DFT results

Q: What does OFR2 give for hexagonal zirconium(II) oxide?
A: The E_f is -2.81 eV atom⁻¹.